Calculations on Ba2La2Se5 [Cmcm] with a fit to the RPA's screening (on r2SCAN's bands) yield an inverse screening radius of 1.19 Å⁻¹.

With a fit to the RPA's screening (on r2SCAN's bands), we obtain for CsNO3 [R3m] an inverse screening radius of 1.36 Å⁻¹.